Computed values

Calculations on Nb12Zn3Sn (Pmmm) with r²SCAN yield an E_above_hull of 68 meV atom⁻¹, an E_coh of 5.36 eV per atom, a density of states at the Fermi level of 1.06 per eV per atom, a bare Sommerfeld coefficient of 39.8 mJ/(mol K²), a mass density of 8.49 g/cm3 and a formation energy per atom including spin-orbit coupling of -0.061 eV per atom.